According to r2SCAN, CsNi2Si2 [I4/mmm] has a V/N of 22.2 Å^3/atom.
At the HSE06 level, CrWO4 [I41md] shows a V/N of 10.6 Å^3/atom.